Simulation summary

| crystal | space group | theory | volume of the conventional unit cell (6 atoms) [Å³] |
|---|---|---|---|
| NiPrGe | P4/nmm | r²SCAN | 121.7 |